PtZnO2 (R-3m)
functional: DFT (r2SCAN)
conventional cell volume (hexagonal axes): 137.0 Å³
number of formula units Z: 3
volume per atom: 11.42 Å³

orthorhombic Cu4MnDyP3 (Pnma, orthorhombic)
functional: DFT (r2SCAN)
unit cell volume (Z = 4): 512.3 Å³

C3O3N3Br3 (Cm)
functional: r²SCAN+D4
unit cell volume: 410.9 Å³
number of atoms in the cell: 24
volume per atom: 17.12 Å³

monoclinic SnPb4BaS6 (C2/m, monoclinic)
functional: PET-MAD-S 1.6 (machine-learned potential)
unit cell volume: 661.6 Å³
number of atoms in the cell: 24

orthorhombic ZrCaO3
functional: rigid-ion Morse (force field)
unit cell volume (Z = 4): 258.4 Å³

NbCo8 (I4/mmm)
functional: DFT-PBEsol
volume of the conventional unit cell: 198.0 Å³
number of formula units Z: 2

rhombohedral ReSi2CN3 (R3m, rhombohedral)
functional: r²SCAN+rVV10
volume of the unit cell (hexagonal axes, 21 atoms): 217.3 Å³

MoBr6 (R-3)
functional: r²SCAN+rVV10
volume of the unit cell (hexagonal axes, 21 atoms): 598.9 Å³

trigonal TiCu4Co3 (P3m1, trigonal)
functional: DFT-PBEsol
unit cell volume (Z = 1): 91.93 Å³
volume per atom: 11.49 Å³

trigonal WNiCu2S5 (P3, trigonal)
functional: r²SCAN+rVV10
unit cell volume (72 atoms): 1235 Å³

Al4PAs3 (Cm)
functional: r²SCAN+D3(BJ)
volume of the unit cell: 352.7 Å³
number of formula units Z: 2
volume per atom: 22.04 Å³

monoclinic WCa2TeO8 (P2/c, monoclinic)
functional: DFT (r2SCAN)
unit cell volume (Z = 2): 313.4 Å³

trigonal ZnCdSe2 (P3m1, trigonal)
functional: PET-OMAD-S (machine-learned potential)
volume of the unit cell: 100.8 Å³
number of formula units Z: 1

Al2V2O7 (C2/c)
functional: r²SCAN+D3(BJ)-ATM
unit cell volume (Z = 4): 496.0 Å³

Zn4Sb2O9 (P-3c1)
functional: DFT (r2SCAN)
unit cell volume: 328.5 Å³
number of formula units Z: 2

C15H17N3O (P-1)
functional: r²SCAN+rVV10
volume of the unit cell: 607.7 Å³
number of atoms in the cell: 72
volume per atom: 8.440 Å³

RhO2 (Pnma)
functional: r²SCAN+rVV10
cell volume V (Z = 4): 131.0 Å³

hexagonal In9Ni2Ba (P6/mmm, hexagonal)
functional: r²SCAN+rVV10
volume of the conventional unit cell (Z = 1): 283.3 Å³

cubic NaLi2As (Fm-3m, cubic)
functional: SevenNet-0 (machine-learned potential)
unit-cell volume (Z = 4): 271.2 Å³

Zr2NiAs2 (P63/mmc)
functional: DFT (r2SCAN)
unit cell volume (Z = 2): 175.2 Å³

cubic NiK2F6 (Fm-3m, cubic)
functional: r²SCAN+rVV10
volume of the unit cell: 500.4 Å³
number of atoms in the cell: 36

V7Fe14Ga3Ge4 (Immm)
functional: DFT (r2SCAN)
conventional cell volume: 669.8 Å³
number of atoms in the cell: 56

tetragonal RuTi (P4/mmm, tetragonal)
functional: TPSS
volume of the conventional unit cell: 28.73 Å³
number of formula units Z: 1

rhombohedral AuLi3O2 (R-3c, rhombohedral)
functional: DFT-PBE
volume of the conventional unit cell (hexagonal axes): 431.6 Å³
number of formula units Z: 6

Ga3AlAs3Sb (Amm2)
functional: DFT-PBEsol
unit cell volume: 386.0 Å³
number of atoms in the cell: 16

trigonal OsLiF6 (P312, trigonal)
functional: MACE-MPA-0 (machine-learned potential)
unit-cell volume (8 atoms): 108.9 Å³

monoclinic V2CrO5 (Cc, monoclinic)
functional: hybrid DFT (HSE06)
unit cell volume (32 atoms): 321.9 Å³

orthorhombic SnGe3Se4 (Pmmm, orthorhombic)
functional: DFT-PBEsol
unit-cell volume: 182.0 Å³
number of formula units Z: 1
volume per atom: 22.75 Å³

Na2O (Fm-3m)
functional: r²SCAN+D4
volume of the unit cell: 165.2 Å³
number of atoms in the cell: 12

BaPbF6 (R-3m)
functional: DFT (r2SCAN)
unit-cell volume (hexagonal axes, Z = 3): 380.6 Å³
volume per atom: 15.86 Å³

Li2Pd4As (P4/mmm)
functional: DFT (r2SCAN)
unit cell volume (7 atoms): 100.9 Å³

trigonal NiCoMoSi6 (P3m1, trigonal)
functional: SevenNet-0 (machine-learned potential)
volume of the conventional unit cell: 124.9 Å³
number of atoms in the cell: 9